According to r2SCAN, NbMoAl6 (P4/mmm) has a field gradient Vzz (Nb) of -7.91 ×10²¹ V/m², a field gradient's asymmetry (Nb) of 0.39, a quadrupole coupling size (Nb) of 61.2 MHz, a highest NQR line (Nb) of 10.1 MHz, a field gradient Vzz (Mo) of 8.12 ×10²¹ V/m² and a field gradient's asymmetry (Mo) of 0.82.
According to r2SCAN with HSE06 band edges, interstitial Y in Ba2Y2O5 (C2/m) (remark: further charges may be stable) has a unpaired electrons (charge +3) of 0.00 and a unpaired electrons (charge +2) of 1.
According to r2SCAN+rVV10, NiGa2Se4 (P-3m1, #164) has an exfoliation energy of 16.5 meV/Å².
At the r2SCAN level, YNi4In8 (I4/mmm, #139) shows a permittivity at 633 nm (ε1) of 4.5 and a permittivity at 633 nm (ε2) of 25.